Calculated properties

| compound | symmetry | system | method | remark | result |
|---|---|---|---|---|---|
| C6H3Li2N3O7 | P2_1 | conduction electrons | HSE06+SOC | - | highest power factor over relaxation time (300 K) 7.2 ×10¹⁰ W/(m K² s); highest power factor over relaxation time (600 K) 11 ×10¹⁰ W/(m K² s); highest power factor over relaxation time (900 K) 11 ×10¹⁰ W/(m K² s) |
| Ga2 O14 P4 Sr1 | P-1 | p-type transport | HSE06+SOC | The holes are so heavy that they may hop rather than move in bands, which the calculation assumes | highest power factor over relaxation time (300 K) 8.4 ×10¹⁰ W/(m K² s); highest power factor over relaxation time (600 K) 12 ×10¹⁰ W/(m K² s); highest power factor over relaxation time (900 K) 12 ×10¹⁰ W/(m K² s) |
| HfV2O7 | Pa-3 | electrons | HSE06+SOC | - | highest power factor over relaxation time (300 K) 11 ×10¹⁰ W/(m K² s); highest power factor over relaxation time (600 K) 28 ×10¹⁰ W/(m K² s); highest power factor over relaxation time (900 K) 39 ×10¹⁰ W/(m K² s) |
| Cd3TeO6 | R-3 | holes | HSE06+SOC | - | highest power factor over relaxation time (300 K) 22 ×10¹⁰ W/(m K² s); highest power factor over relaxation time (600 K) 29 ×10¹⁰ W/(m K² s); highest power factor over relaxation time (900 K) 31 ×10¹⁰ W/(m K² s) |
| orthorhombic zirconium(IV) molybdate | - | conduction electrons | HSE06+SOC | - | highest power factor over relaxation time (300 K) 3.9 ×10¹⁰ W/(m K² s); highest power factor over relaxation time (600 K) 9.1 ×10¹⁰ W/(m K² s); highest power factor over relaxation time (900 K) 14 ×10¹⁰ W/(m K² s) |
| copper magnesium indium telluride (CuMgInTe3) | Cm | conduction electrons | HSE06+SOC | - | highest power factor over relaxation time (300 K) 4.9 ×10¹⁰ W/(m K² s); highest power factor over relaxation time (600 K) 16 ×10¹⁰ W/(m K² s); highest power factor over relaxation time (900 K) 30 ×10¹⁰ W/(m K² s) |
| beta-barium dihydroxide | - | conduction electrons | r2SCAN+SOC | - | highest power factor over relaxation time (300 K) 2.7 ×10¹⁰ W/(m K² s); highest power factor over relaxation time (600 K) 7.4 ×10¹⁰ W/(m K² s); highest power factor over relaxation time (900 K) 13 ×10¹⁰ W/(m K² s) |
| bismuth orthoborate | P2_1/c | conduction electrons | r2SCAN+SOC | - | highest power factor over relaxation time (300 K) 16 ×10¹⁰ W/(m K² s); highest power factor over relaxation time (600 K) 25 ×10¹⁰ W/(m K² s); highest power factor over relaxation time (900 K) 28 ×10¹⁰ W/(m K² s) |
| rhombohedral silver bismuth diselenide | - | conduction electrons | r2SCAN+SOC | The undoped crystal's own electrons and holes change the coefficient by 10 μV/K or more up to 10¹⁸ per cm³ at 300 K, up to 10¹⁹ at 600 K and up to 10²⁰ at 900 K, and the second set's often at heavier doping and lower temperature too. Those values, of which some even have their sign reversed, hang on the gap, and on giving electrons and holes the same relaxation time. r2SCAN usually makes a gap too narrow. HSE06 gives these bands a gap of 0.38 eV | highest power factor over relaxation time (300 K) 5.9 ×10¹⁰ W/(m K² s); highest power factor over relaxation time (600 K) 27 ×10¹⁰ W/(m K² s); highest power factor over relaxation time (900 K) 60 ×10¹⁰ W/(m K² s) |
| cesium cerium copper sulfide (CsCeCuS3) | Cmcm | conduction electrons | r2SCAN+SOC | The undoped crystal's own electrons and holes change the coefficient by 10 μV/K or more up to 10¹⁹ per cm³ at 600 K and up to 10²⁰ at 900 K, and the second set's often at heavier doping and lower temperature too. Those values, of which some even have their sign reversed, hang on the gap, and on giving electrons and holes the same relaxation time. r2SCAN usually makes a gap too narrow; The electrons are so heavy that they may hop rather than move in bands, which the calculation assumes | highest power factor over relaxation time (300 K) 3.5 ×10¹⁰ W/(m K² s); highest power factor over relaxation time (600 K) 4.0 ×10¹⁰ W/(m K² s) |
| barium magnesium titanium nitride (BaMg3TiN4) | Cm | p-type transport | HSE06+SOC | - | highest power factor over relaxation time (with a coefficient of at least 100 microvolt per K, 300 K) 10 ×10¹⁰ W/(m K² s) |
| Sr3Al4O9 | P-1 | electrons | HSE06+SOC | - | highest power factor over relaxation time (300 K) 2.7 ×10¹⁰ W/(m K² s); highest power factor over relaxation time (600 K) 7.5 ×10¹⁰ W/(m K² s); highest power factor over relaxation time (900 K) 13 ×10¹⁰ W/(m K² s) |
| strontium calcium chromium oxide (SrCaCr2O8) | I-4m2 | p-type transport | HSE06+SOC | The holes are so heavy that they may hop rather than move in bands, which the calculation assumes | highest power factor over relaxation time (300 K) 17 ×10¹⁰ W/(m K² s); highest power factor over relaxation time (600 K) 36 ×10¹⁰ W/(m K² s); highest power factor over relaxation time (900 K) 41 ×10¹⁰ W/(m K² s) |
| erbium oxysulphide | P-3m1 | p-type transport | r2SCAN+SOC | - | highest power factor over relaxation time (with a coefficient of at least 100 microvolt per K, 300 K) 11 ×10¹⁰ W/(m K² s) |
| calcium aluminum arsenide (Ca3Al2As4) | C2/c | conduction electrons | HSE06+SOC | - | highest power factor over relaxation time (with a coefficient of at least 100 microvolt per K, 300 K) 6.6 ×10¹⁰ W/(m K² s) |
| Ag2 La2 O2 S1 Se1 | P4mm | p-type transport | HSE06+SOC | - | highest power factor over relaxation time (with a coefficient of at least 100 microvolt per K, 300 K) 5.8 ×10¹⁰ W/(m K² s) |